DFT results

r2SCAN+rVV10 gives La8Bi3SbTe4 [R-3m] an interband ε2 (0.5 eV) of 1.8, an interband ε2 (0.75 eV) of 0.62, an interband ε2 (1 eV) of 0.36, an interband ε2 (1.25 eV) of 0.54, an interband ε2 (1.5 eV) of 1.5 and an interband ε2 (2 eV) of 6.0.

DFT-r2SCAN gives Ag3VSe4 [P-43m] a lowest optical phonon at the zone centre (negative if imaginary) of 32.76 cm⁻¹.

DFT-r2SCAN predicts that BaZrGe3O9 [P-6c2] has a volume of 15.7 Å³ per atom.

DFT-r2SCAN gives La2Fe4Sb5 [Cm] a states at Fermi level with spin-orbit coupling of 0.46 per eV per atom.